Simulation summary

formula  space group  functional  result
Ca2YScTe4  P2/m  r2SCAN+rVV10  imaginary part of the dielectric constant due to interband transitions at 3 eV 3.5; imaginary part of the dielectric constant due to interband transitions at 5 eV 9.6
Mn2Fe3Ge  I41/amd  r2SCAN  atomic volume 12.4 A^3/atom